DFT results

LiYBr2 in P63/mmc / r2SCAN / formation energy per atom: -1.44 eV atom⁻¹